{"compound": "PdSi/4H-SiC(0001) metal-semiconductor junction", "method": "r2SCAN with HSE06 band edges", "remark": "this method failed its lab check", "electron barrier height [eV]": 1.64, "hole barrier height [eV]": 1.50}